Calculations on NdAl2Si2 (P-3m1) with GGA-PBE (remark: 4f moments left out) yield a magnetic moment of 0.00 μB per formula unit.

Calculations on Mn3GaN (manganese gallium nitride) (P4/mmm, no. 123) with r²SCAN (remark: not the ground state) yield a total spin moment of 0.00 μB per formula unit.

Calculations on Pb23MgO24 (lead magnesium oxide) (Amm2, no. 38) with HSE06+D3 yield a magnetic moment of 0.00 μB per formula unit.

Calculations on InTi2C MAX phase with r²SCAN+rVV10 yield a total spin moment per formula unit of 0.00 μB.

With r²SCAN, we obtain for TlMo3Se3 (P63/m) a total magnetic moment of 0.00 μB/formula unit.

With r²SCAN, we obtain for CoMnO4H2 (Pm, no. 6) a total spin moment per formula unit of 0.00 μB.

Calculations on Pb3Cr2O6 (R-3c) with PBE+U yield a magnetic moment of 0.00 μB/formula unit.

Calculations on BaOs2As2 (barium osmium arsenide) (I4/mmm, no. 139) with r²SCAN yield a magnetic moment of 0.00 μB/formula unit.

With r²SCAN+rVV10, we obtain for K2U2HfSe6 (potassium uranium hafnium selenide) (C2/m, no. 12) a net moment per formula unit of 6.00 μB.

Calculations on K2BeSnSe4 (potassium beryllium tin selenide) (I-42m, no. 121) with r²SCAN+rVV10 yield a total magnetic moment per formula unit of 0.00 μB.

With r²SCAN, we obtain for YRhO3 (yttrium rhodium oxide) (Pnma, no. 62) a magnetic moment of 0.00 μB/formula unit.

Calculations on the Zr-Zn-Sn compound Zr2Zn2Sn (Cm, no. 8) with r²SCAN (remark: the magnetic order is undecided) yield a total magnetic moment per formula unit of 0.03 μB.

Calculations on the La-Pt-Al compound LaPtAl4 (Pmma, no. 51) with r²SCAN yield a net moment per formula unit of 0.00 μB.

With r²SCAN, we obtain for HfZnAl2 (P4/mmm) a magnetic moment of 0.00 μB per formula unit.

Calculations on hydrogen bromide phase III with r²SCAN yield a magnetic moment of 0.00 μB per formula unit.

With LDA, we obtain for the Mg-Ti-Co compound MgTi4Co5 (P4/mmm, no. 123) (remark: doubtful) a magnetic moment per formula unit of 0.00 μB.

With optB86b-vdW, we obtain for KMgAs (potassium magnesium arsenide) (P4/nmm, no. 129) a total magnetic moment of 0.00 μB per formula unit.

Calculations on Eu2TiO4 (I4/mmm) with GGA-PBE yield a total magnetic moment of 13.79 μB per formula unit.

With r²SCAN, we obtain for L12-ordered CuPt3 a total magnetic moment per formula unit of 0.00 μB.

Calculations on Fe5O3Br9 (Cm, no. 8) with r²SCAN+U+rVV10 yield a net magnetic moment of 0.00 μB per formula unit.

Calculations on the Li-Ba-Mg compound Li2BaMg3 (P6/mmm, no. 191) with r²SCAN+rVV10 yield a net magnetisation per formula unit of 0.67 μ_B.

Calculations on the Rh-Pd-Pt compound RhPd6Pt12 (R-3, no. 148) with r²SCAN yield a magnetic moment per formula unit of 7.68 μB.

Calculations on TiZrVS6 (titanium zirconium vanadium sulfide) (P3m1, no. 156) with HSE06 (remark: another spin order may be lower) yield a net magnetic moment of 1.00 μB/formula unit.

With r²SCAN+rVV10, we obtain for InGa2Te3 (indium gallium telluride) (C2/m, no. 12) a total magnetic moment of 0.00 μB/formula unit.

Calculations on Zr2FeGe2 (zirconium iron germanide) (C2/m, no. 12) with r²SCAN yield a net magnetisation per formula unit of 0.00 μ_B.

With HSE06, we obtain for Ti3VO8 (titanium vanadium oxide) (C222, no. 21) a magnetic moment per formula unit of 1.00 μB.

Calculations on calcium ferrite-type Ti2NaO4 with LAK yield a total magnetic moment of 1.00 μB per formula unit.

With rev-vdW-DF2+U, we obtain for manganese titanate-I a net magnetic moment of 0.00 μB per formula unit.

With r²SCAN, we obtain for Ca2MnO4 (I4/mmm) (remark: not the ground state) a total magnetic moment of 3.00 μB/formula unit.

Calculations on LiCd2AlTe4 (Pmn21) with HSE06+D3 yield a net moment per formula unit of 0.00 μB.

With BLYP, we obtain for IrO2 (iridium oxide) (P4_2/mnm, no. 136) a magnetic moment of 0.00 μB/formula unit.

With r²SCAN, we obtain for Mg2Ru4IrSi3 (magnesium ruthenium iridium silicide) (R-3m, no. 166) a total spin moment of 0.00 μB/formula unit.